formula & symmetry & theory & remark & magnetic moment [μB/formula unit] \\
\hline
Li3BS3 & R3m & r²SCAN & - & 0.00 \\
EuAgAs & P6$_3$/mmc, #194 & PBEsol & - & 6.99 \\
zincochromite (ZnCr$_2$O$_4$) & - & r²SCAN+D3 & in its own antiferromagnetic order & 0.00 \\
LaScNiO4 & I4mm & PBE & another spin order may be lower & 0.58 \\
Mn$_3$Ni$_9$Ga$_4$ & P4/mmm, #123 & PBE & - & 14.05 \\
Pa$_3$Rh$_3$Sb$_4$ & R3m, #160 & r²SCAN & - & 0.00 \\
HfFe3As4 & Pm & r²SCAN & - & 0.00 \\
Co18Ni14IrCu11 & R-3m & r²SCAN & the magnetic order is undecided & 42.37 \\
LaSc$_2$Ge$_3$ & P2$_1$/c, #14 & r²SCAN & the magnetic order is undecided & 0.35 \\
CoAgCu$_6$ & P4/mmm, #123 & PBEsol & another spin order may be lower & 1.13 \\
Hf$_4$AlC$_3$ & P6$_3$/mmc, #194 & r²SCAN & - & 0.00 \\
FePd & Pm$\bar{3}$m, #221 & PBE & not the ground state & 3.40 \\
Cd$_3$PCl$_3$ & P$\bar{3}$m1, #164 & HSEsol & - & 0.00 \\
MnCo$_3$Ge$_2$ & P$\bar{3}$m1, #164 & r²SCAN & - & 6.09 \\
Mg$_8$Pd$_{40}$BiSb$_7$ & I4/mmm, #139 & r²SCAN & - & 0.00 \\
ScMgCd$_2$ & Fm$\bar{3}$m, #225 & r²SCAN & - & 0.00 \\
Cs$_2$Ba$_2$BiI$_3$ & R$\bar{3}$m, #166 & r²SCAN+rVV10 & - & 0.00 \\
CsRbAuF & Cmcm, #63 & r²SCAN+rVV10 & - & 0.00 \\
CrNi$_{14}$As & P4/mmm, #123 & r²SCAN & - & 4.78 \\
BiAlO$_3$ & R3m, #160 & r²SCAN & - & 0.00 \\
Mn$_2$Zn$_5$Ga & Pbam, #55 & HSE06 & other calculations of this phase find no net moment & 7.36 \\
La$_2$Ir$_2$In & C2/c, #15 & r²SCAN & - & 0.00 \\
SrPdP & P2$_1$/c, #14 & r²SCAN & - & 0.00 \\
ScCuC & F$\bar{4}$3m, #216 & r²SCAN & - & 0.00 \\
HfMn & Pm$\bar{3}$m, #221 & r²SCAN & the magnetic order is undecided & 2.4 \\
La$_2$Sc$_3$Ni$_5$ & P4/nmm, #129 & r²SCAN & - & 0.00 \\
YMnIrGe$_2$ & F222, #22 & r²SCAN & another spin order may be lower & 3.51 \\
KPd5 & P6/mmm & r²SCAN & - & 0.00 \\
MnVAs$_2$ & P$\bar{3}$m1, #164 & PBEsol & other calculations of this phase find no net moment & 2.80 \\
V$_5$Ge$_3$ & I4/mcm, #140 & PBE & - & 0.00 \\
VWSe$_2$Te$_2$ & P3m1, #156 & SCAN & another spin order may be lower & 1.00 \\
Zr$_{32}$N$_{43}$ & P$\bar{1}$, #2 & r²SCAN & - & 0.00 \\